Task: estimate the vdW-DF-cx result for LiBaAgVSe4 (#82) (remark: another spin order may be lower).
Answer: magnetic moment per formula unit 1.00 μB

Q: What does r²SCAN+rVV10 give for SrAg6Si2 (#123)?
A: The magnetic moment is 0.00 μB per formula unit.

Task: estimate the DFT-PBEsol result for C15 YIr2 (Fd-3m).
Answer: magnetic moment 0.00 μB per formula unit

Task: estimate the DFT-r2SCAN result for AlIrO3 (#12).
Answer: total spin moment 0.00 μB/formula unit

Q: What does DFT-r2SCAN give for Mn2NiCuAs2 (#31)?
A: The total spin moment is 0.00 μB per formula unit.

Task: estimate the DFT-PBE result for La2MoN2O2 (P-6m2) (remark: another spin order may be lower).
Answer: net magnetic moment 1.13 μB/formula unit

Q: What does r²SCAN+rVV10 give for BaGaBi2 (#139)?
A: The net magnetic moment is 0.00 μB/formula unit.

Task: estimate the DFT-PBE result for Sc2FeSi2 (C2/m).
Answer: total spin moment 0.00 μB per formula unit

Task: estimate the DFT-r2SCAN result for AgAuCr2Se4 (#187).
Answer: total spin moment 0.00 μB/formula unit

Task: estimate the r²SCAN+U+rVV10 result for SrNiO3 (#155).
Answer: magnetic moment per formula unit 0.00 μB

Task: estimate the revPBE result for NiFe2 (#225) (remark: another spin order may be lower).
Answer: net magnetic moment 6.41 μB per formula unit

Task: estimate the r²SCAN+U result for FeAlBO4 (#62).
Answer: total spin moment 0.00 μB/formula unit

Q: What does DFT-r2SCAN give for TaFeSi (#40)?
A: The net moment is 0.00 μB/formula unit.

Q: What does r²SCAN+rVV10 give for CaMg3Hg2Bi4 (P2/m)?
A: The magnetic moment is 0.00 μB/formula unit.

Q: What does DFT-r2SCAN give for RhSn2 (#225)?
A: The magnetic moment is 0.00 μB/formula unit.

Q: What does r²SCAN+rVV10 give for Mg2FeH4 (#63)?
A: The total magnetic moment is 0.00 μB per formula unit.